DFT results

FeIr3 in Pm-3m, (111) plane strained biaxially by +0.75% by PBEsol+DMFT → electronic specific heat coefficient Cel/T 15.236 mJ/(mol K²)
Ni12In2AlGa in I4/mmm, (001) plane strained biaxially by -2.4% by PBEsol+DMFT → electronic specific heat coefficient Cel/T 89.06 mJ/(mol K²)
Ca2CdCuO4 in Cmmm by PBEsol+DMFT → electronic specific heat coefficient Cel/T 1.792 mJ/(mol K²)
TiV5Pt2 in P-4m2 by PBEsol+DMFT → electronic specific heat coefficient Cel/T 25.904 mJ/(mol K²)